| compound | symmetry | case | observed | theory | remark | result |
|---|---|---|---|---|---|---|
| Ag2MnBr6 | Pnnm | - | - | r2SCAN+U+rVV10 | - | saturation magnetic polarisation Js 0.15 T; spin polarisation at the Fermi level 70 % |
| scandium oxyiodide | C2/m, no. 12 | - | - | r2SCAN+rVV10 | - | stiffness matrix element C11 35.3 GPa; stiffness matrix element C12 8.1 GPa; stiffness matrix element C13 12.9 GPa; stiffness matrix element C22 136 GPa; stiffness matrix element C23 36.7 GPa; stiffness matrix element C33 119 GPa |
| Ta2FePd | P4/mmm | - | - | DFT (r2SCAN) | - | ε2^inter(0.5 eV) 71; ε2^inter(0.75 eV) 64; ε2^inter(1 eV) 51; ε2^inter(1.25 eV) 44; ε2^inter(1.5 eV) 34; ε2^inter(2 eV) 18 |
| V2Te3 | R-3c, no. 167 | - | - | DFT (r2SCAN) | - | free-carrier plasma frequency 1.37 eV; root-mean-square Fermi velocity 1.53 ×10⁵ m/s; ρλ 49.2 ×10⁻¹⁶ Ω m²; ħω_p,min 1.34 eV; largest principal value of ωp 1.42 eV; electrical resistivity times electron mean free path (ρ·λ) for transport along the best axis 48.4 ×10⁻¹⁶ Ω m² |
| YAuO2 | P6_3/mmc, no. 194 | - | - | hybrid DFT (HSE06) | - | calculated Eg 3.65 eV |
| alamosite (lead(II) metasilicate) | - | - | formation enthalpy -273.83 kcal/mol, or -2.3749 eV/atom (alamosite) | revPBE | - | ΔHf -2.04 eV per atom |
| amorphous Dy0.7Ga0.3O1.5 on 4H-SiC | - | - | - | r2SCAN with hybrid band edges | a learned potential made the glass; 4f levels left out | valence band lineup (4H-SiC measured from Dy0.7Ga0.3O1.5) 2.407 eV |
| Ta5Al3 | Cmmm | - | - | DFT (r2SCAN) | - | free-carrier plasma frequency 3.71 eV; root-mean-square Fermi velocity 4.00 ×10⁵ m/s; ρλ 15.4 ×10⁻¹⁶ Ω m²; ħω_p,min 3.43 eV; largest principal value of ωp 3.98 eV; electrical resistivity times electron mean free path (ρ·λ) for transport along the best axis 14.0 ×10⁻¹⁶ Ω m² |
| CsK2PuF6 | R3, no. 146 | - | - | r2SCAN shifted to the HSE06 gap | - | RI (long-wavelength limit) 1.43; ion-clamped dielectric constant 2.05; refractive index at a wavelength of 589 nm 1.44; zero-frequency electronic birefringence Δn(0) 0.008; refractive-index anisotropy at 589 nm 0.008; V-number 71 |
| Ag2GaBSe4 | I-4, no. 82 | - | - | r2SCAN shifted to the HSE06 gap | - | RI (long-wavelength limit) 2.73; ion-clamped dielectric constant 7.43; refractive index at a wavelength of 589 nm 3.05; zero-frequency electronic birefringence Δn(0) 0.061; refractive-index anisotropy at 589 nm 0.029; energy at which direct absorption first reaches 1 per micrometre 2.10 eV |
| CaCuMg14O16 | P4/mmm, no. 123 | - | - | r2SCAN shifted to the HSE06 gap | - | calculated absorption threshold measured from the band-gap energy 0.69 eV; energy at which direct absorption first reaches 10 per micrometre 3.12 eV; direct contribution to the absorption coefficient at 589 nm 0.00 per μm; ideal solar cell efficiency for a 0.5 μm thick absorber with direct absorption only 2.3 % |
| KScCrBr6 | C2/c, no. 15 | - | - | r2SCAN+U+rVV10 | - | ΔE_hull 28 meV/atom; density 3.57 g/cm³ |
| HgInPS | R3m | - | - | hybrid DFT (HSE06) | - | calculated Eg 0.86 eV |
| Cs2AgP | Cmcm, no. 63 | - | - | r2SCAN+rVV10 | - | Ag–P nearest-neighbor distance 2.44 Å; Cs–P nearest-neighbor distance 3.66 Å |
| elpasolite Cs2NaScF6 | Fm-3m, no. 225 | - | - | DFT (r2SCAN) | - | ΔHf -3.59 eV per atom |
| a-O-Si (33.3 at.% Si, balance O) | - | interstitial fluorine (F(i)) | - | hybrid DFT (HSE06) | this method failed its lab check; a learned potential made the glass; HSE06 spreads holes too much in silica; the carrier often lies away from the defect | standard deviation of the (0/-1) charge transition level above the VBM across sites 0.44 eV |
| SrIrGa4 | Pmma | - | - | DFT (r2SCAN) | metallic, and in good metals electrons carry most of the heat | ratio of bulk modulus to shear modulus 1.82; longitudinal elastic wave velocity (vl) 3.97 km/s; shear wave velocity 2.24 km/s; average speed of sound 2.49 km/s; Debye temperature 275 K; κ_min 0.65 W/m-K |
| Ba2MgS3 | Pnma, no. 62 | temp. 300 K | - | r2SCAN+rVV10 | - | a-axis lattice thermal conductivity of a single 100 nm grain 1.4 W/m-K; lattice contribution to the thermal conductivity along b within one grain of size 100 nm 2.5 W/m-K; c-axis lattice thermal conductivity of a single 100 nm grain 1.1 W/m-K |
| β-trisilicon tetranitride | - | oxygen–phosphorus complex (ON–PSi) | - | PBE0 | - | pairing energy ((O(N)–P(Si))^2+ formed from O(N)^+ + P(Si)^+, positive = bound) -1.30 eV |
| aluminium nitride | - | (10-11) surface, outermost layer Al, subsurface N | - | DFT (r2SCAN) | - | averaged surface energy E_surf 3.54 J/m2; average isotropic surface stress (positive = tensile) -0.3 N/m |
| Al3N2As | P63mc | - | - | PET-OMAD-S (machine-learned potential) | - | softest optical mode frequency at q = 0 (negative if unstable) 48.89 cm-1 |
| RbNdTa2O6 | P-62c, no. 190 | - | - | DFT (r2SCAN) | - | ΔHf -2.80 eV per atom |
| Ta4V3Rh | P4/mmm, no. 123 | - | - | DFT (r2SCAN) | - | magnetic moment 0.00 Bohr magnetons per atom |
| stannous metaphosphate | Cc, no. 9 | - | - | DFT (r2SCAN) | - | energy separation ΔE to the next valence band 0.22 eV |
| Hf4Se7Te | P3m1, no. 156 | - | - | optB88-vdW | doubtful: it includes the strain energy of another functional's geometry | ΔHf -1.36 eV per atom |
| SrCdF4 | I4_1/a, no. 88 | - | - | hybrid DFT (HSE06) | - | calculated minimum direct energy gap 6.46 eV; calculated band-gap energy (incl. SOC) 6.42 eV |
| La2PtPdP2 | P-6m2 | - | - | DFT (PBEsol) | - | softest optical mode frequency at q = 0 (negative if unstable) 44.41 cm-1 |
| Ga2AsP (112) [P-4m2] [zincblende (110)]/SiGe (110) [F-43m] heterointerface, fit 2 | - | - | - | r2SCAN+rVV10 with HSE06 band edges | not checked against measurements | valence band lineup (Ga2AsP measured from SiGe) -0.49 eV; conduction band lineup (Ga2AsP measured from SiGe) 0.26 eV |
| Ca2NiCu | Amm2, no. 38 | - | - | DFT (r2SCAN) | - | average partial charge on calcium by Bader partitioning 1.29 e; average partial charge on nickel by Bader partitioning -1.37 e; average partial charge on copper by Bader partitioning -1.21 e |
| ScV2Fe9 | R-3m, no. 166 | - | - | DFT (r2SCAN) | - | electric field gradient Vzz at Sc 3.18 ×10²¹ V/m²; ηQ(Sc) 0.00; magnitude of CQ(Sc) 16.9 MHz; highest ν_NQR(Sc) 3.62 MHz; electric field gradient Vzz at V 0.78 ×10²¹ V/m²; ηQ(V) 0.00 |
| InGa4Al2Sb7 | R3m, no. 160 | (0001)-plane biaxial strain: -3% | - | DFT (r2SCAN) | - | calculated direct band gap 0.317 eV |
| copper contact to Cd2SeTe (001) | - | - | - | r2SCAN with HSE06 band edges | this method failed a lab check: a barrier's change between two contacts on one III–V crystal; this method failed a lab check: a barrier's change between two nitrides or other such compounds on Si or Ge | electron barrier height -0.00901 eV; hole barrier height 1.11 eV |